Calculated properties

Compound & Space group & Method & Conduction-band density-of-states effective mass [m_e] & N$_{C}$ (300 K) [cm^-3] & Energy difference between the first and second conduction bands [eV] & Effective mass of holes [m_e] & Valence-band density-of-states effective mass [m_e] & Valence band effective density of states N$_{v}$ at 300 K [cm^-3] \\
\hline
C22H24O6S2 & P-1 & r2SCAN+rVV10 & 5.9 & 3.6e+20 & 0.06 & 4.5 & 5.4 & 3.2e+20 \\